Cd4MgS4Se in R3m was studied in PET-OMat-S (machine-learned potential) (remark: without LO-TO splitting), where its ω_max(Γ) equals 349 cm-1.

Within PBEsol, ReNa2F6 in P-3m1, #164 (remark: without LO-TO splitting) is found to have an ω_max(Γ) of 620 cm-1.

CdZn4S3Te2 in R3m (at 4 GPa) was studied in HSE06 (remark: without LO-TO splitting), where its ω_max(Γ) equals 354 cm-1.

Within r2SCAN+U, NiMgO2 in P4/mmm, #123 (remark: without LO-TO splitting) is found to have an ω_max(Γ) of 523 cm-1.

Within SevenNet-l3i5+D3(BJ) (machine-learned potential), PNO2F6 in C2/m (at 3 GPa) (remark: without LO-TO splitting) is found to have an ω_max(Γ) of 2418 cm-1.

Within r2SCAN+U, Mn2O4B in P2_1/c, #14 (remark: without LO-TO splitting) is found to have an ω_max(Γ) of 1362 cm-1.

Within r²SCAN, TaCuO3 in Pnma, #62 (remark: has imaginary modes; without LO-TO splitting) is found to have an ω_max(Γ) of 855 cm-1.

Within optB88-vdW, Al2PtNb in P4/mmm, #123 ([001] axis strained uniaxially by +1.5%) (remark: without LO-TO splitting) is found to have an ω_max(Γ) of 322 cm-1.

Cs6Lu8O18 in P-1, #2 was studied in r²SCAN (remark: without LO-TO splitting), where its ω_max(Γ) equals 886 cm-1.

Within PET-OMAD-S (machine-learned potential), As2GaN3 in P3m1, #156 (remark: without LO-TO splitting) is found to have an ω_max(Γ) of 811 cm-1.

Within r²SCAN, Pd5Fe in P-62m, #189 (remark: without LO-TO splitting) is found to have an ω_max(Γ) of 223 cm-1.

Within r²SCAN, Ti3MgLa2Ca2O12 in P1, #1 (remark: without LO-TO splitting) is found to have an ω_max(Γ) of 773 cm-1.

InZrSc2 in P4/mmm, #123 (-2% equibiaxial strain in (001)) was studied in r²SCAN (remark: without LO-TO splitting), where its ω_max(Γ) equals 205 cm-1.

Within r²SCAN, ordered Sb0.5As2.5Ga2 in R3m, #160 (remark: without LO-TO splitting) is found to have an ω_max(Γ) of 266 cm-1.

PbIn2I6 in R3, #146 was studied in r²SCAN (remark: without LO-TO splitting), where its ω_max(Γ) equals 137 cm-1.

Hf3MgO4 in Pm-3m, #221 was studied in PBEsol (remark: without LO-TO splitting), where its ω_max(Γ) equals 382 cm-1.